Compound	Symmetry	System	Method	Remark	Calculated largest spacing between adjacent energy levels near the Fermi level [eV]	Calculated energy gap between occupied and unoccupied states [eV]	Total spin magnetic moment of the cell [Bohr magnetons]	Largest single-site spin moment (m_max) [Bohr magnetons]
orthorhombic GaAl3Sb4	Pmm2	neutral Al monovacancy (V_{Al}) (site 1 of 2), 32-atom cell	hybrid DFT (HSE06)	doubtful: the moment doesn't fit the electron count, so bands are partly filled on this k-mesh	0.774	0.000	0.750	0.176